[DFT-LDA] GaAlSb2 (gallium aluminum antimonide) (space group R3m): volume of the conventional unit cell (hexagonal axes) = 337.1 Å³, number of formula units Z = 3
[DFT (PBEsol)] BaAuSi (barium gold silicide) (space group P2_13): volume of the conventional unit cell (12 atoms) = 307.7 Å³, volume per atom = 25.64 Å³
[GFN1-xTB (tight binding)] SiSn (space group P63mc): volume of the conventional unit cell = 110.1 Å³, number of atoms in the cell = 4
[r2SCAN meta-GGA] intermetallic Sr5Ga2Sn5 (space group C2/m): volume of the conventional unit cell = 774.7 Å³, number of formula units Z = 2, volume per atom = 32.28 Å³
[r2SCAN meta-GGA] KTaH3 (potassium tantalum hydride) (space group Pm-3m): volume of the conventional unit cell (Z = 1) = 63.20 Å³
[LAK] NaCl-type SSn: volume of the conventional unit cell = 212.7 Å³, number of atoms in the cell = 8
[DFT (PBEsol)] AsSbSc12Se10 (space group C2/m): volume of the conventional unit cell = 966.0 Å³, number of formula units Z = 2
[r2SCAN meta-GGA] Ag3NbS4 (silver niobium sulfide) (space group P-43m): volume of the conventional unit cell (Z = 1) = 221.9 Å³, volume per atom = 27.74 Å³